[r2SCAN meta-GGA] CsAuS3 [C2/c, monoclinic]: lowest optical phonon at the zone centre (negative if imaginary) = 19.87 cm⁻¹
[DFT (PBEsol)] La2S2Se [Immm]: lowest optical phonon at the zone centre (negative if imaginary) = 50.90 cm⁻¹, mean electronic relative permittivity = 5.899, mean lattice thermal conductivity at 300 K = 5.127 W/(m K), mean lattice thermal conductivity at 300 K with a single isotope of each element = 5.165 W/(m K), long-wavelength refractive index (mean over directions) = 2.429
[PET-OMAD-S (machine-learned potential)] InGa2AlAs4 [Pmm2, orthorhombic], under biaxial strain of -1.6% in the (001) plane: lowest optical phonon at the zone centre (negative if imaginary) = 48.69 cm⁻¹
[HISS] Co2Sn2Si [P-3m1, trigonal]: lowest optical phonon at the zone centre (negative if imaginary) = 106.2 cm⁻¹
[SevenNet-l3i5+D3(BJ) (machine-learned potential)] MgHg3SSe2Te [Cm, monoclinic], under biaxial strain of +2.4% in the (100) plane: lowest optical phonon at the zone centre (negative if imaginary) = 16.92 cm⁻¹
[r2SCAN meta-GGA] YScGa2N4 [C2/m, monoclinic], in the YScIn2N4 lattice: lowest optical phonon at the zone centre (negative if imaginary) = -94.65 cm⁻¹, mean electronic relative permittivity = 8.884, long-wavelength refractive index (mean over directions) = 2.981
[SevenNet-l3i5 (machine-learned potential)] MgZr3 [Pmmn]: lowest optical phonon at the zone centre (negative if imaginary) = 38.45 cm⁻¹
[DFT (PBEsol)] CdSn3S4 [P4/mmm, tetragonal], in the CdSn3Se4 lattice: lowest optical phonon at the zone centre (negative if imaginary) = -109.1 cm⁻¹